Simulation summary

crystal  symmetry  case  functional  remark  result
Co2(AsO4)Cl  P21/m  -  DFT-r2SCAN  -  largest site-resolved magnetic moment 2.53 Bohr magnetons; μ_0M_s 0.00 T; E(lowest non-FM order) − E(FM) -21 meV per magnetic atom
Sr₄MnSn₃O₁₂  Im3̄m, cubic  -  DFT-HSE06  -  magnitude of the largest Mn magnetic moment within atomic spheres 2.67 Bohr magnetons
TiNi₃Si₄  Pm, monoclinic  neutral titanium self-interstitial, 32-atom cell, from the pure elements  DFT-r2SCAN  doubtful: a label or description may not fit the structure that was computed  ΔEf -0.75 eV
Cd2ZnSe3  Imm2  Al on Zn's site, in the growth that favours it most  r2SCAN+rVV10 with HSE06 band edges  -  E_f(q = +1, EF = E_VBM) -1.39 eV; E_f(q = 0, EF = E_VBM) 0.31 eV
Ba₄Hf₃O₁₀  I4/mmm, tetragonal  interstitial hydrogen  DD-RSH-CAM  -  transition level ε(−/+) measured from the VBM 4.22 eV; transition level ε(−/+) measured down from the CBM 2.21 eV
ZnRuTaO₆  P4₂nm, tetragonal  -  DFT-r2SCAN  -  AFM–PM transition temperature TN 84 K; magnetic ordering temperature in the mean-field approximation 130 K; θCW -163 K; magnon bandwidth 26 meV; maximum spin-wave velocity 12 km/s; min. magnon speed 5.8 km/s
silver(II) sulfate  Pnma, orthorhombic  -  DFT-r2SCAN  -  AFM–PM transition temperature TN 139 K; magnetic ordering temperature in the mean-field approximation 250 K; θCW -234 K; magnon bandwidth 165 meV; maximum spin-wave velocity 86 km/s; min. magnon speed 29 km/s
SrZnGa  P6̄m2, hexagonal  -  DFT-r2SCAN  metallic, and in good metals electrons carry most of the heat  bulk-to-shear modulus ratio 1.74; longitudinal elastic wave velocity (vl) 3.73 km/s; transverse acoustic velocity 2.12 km/s; Debye-averaged speed of sound 2.36 km/s; TD 241 K; minimum phonon thermal conductivity 0.52 W/mK
LaZnC  C2/m, monoclinic  -  DFT-r2SCAN  -  volume per atom 20.4 Å3/atom
AlNb₂Te₄  P2₁/c, monoclinic  -  r2SCAN+rVV10  -  electronic DOS at the Fermi energy 0.37 per eV per atom
W2MoTe4S2  P3m1  -  r2SCAN+rVV10  -  average Bader charge of W 1.10 e; average Bader charge of Mo 0.63 e; average Bader charge of Te -0.32 e; average Bader charge of S -0.78 e
rocksalt magnesia  -  complex formed by boron incorporated on the magnesium sublattice and an oxygen-site vacancy  DFT-HSE06  B_Mg–v_O can rearrange into a lower defect; shallow levels aren't counted  maximum stable charge 3 e; minimum stable defect charge q -1 e
HfSi2 on α-Ga2O3(0001)  -  -  DFT-r2SCAN  -  interfacial energy -3.04 J/m2
non-crystalline Se₅₅Te₂₈Ge₁₇  -  -  r2SCAN+rVV10  a learned potential made the glass  vibrational specific heat (harmonic, T = 100 K) 0.199 J/g·K; vibrational specific heat (harmonic, T = 150 K) 0.231 J/g·K; vibrational specific heat (harmonic, T = 200 K) 0.247 J/g·K; vibrational specific heat (harmonic, T = 250 K) 0.256 J/g·K; vibrational specific heat (harmonic, T = 300 K) 0.260 J/g·K; vibrational specific heat (harmonic, T = 400 K) 0.266 J/g·K
W2Ga2Al7  C2/m  (010) surface, 8.1 Å film  DFT-r2SCAN  -  mean nearest-neighbour distance 2.607 angstrom; distance between the top and bottom atomic planes of the slab 7.942 angstrom; shortest interatomic distance 2.568 angstrom
SrPd2InSi  P4/nmm  -  DFT-r2SCAN  -  resistivity–mean free path product along the worst axis 19.2 ×10⁻¹⁶ Ω m²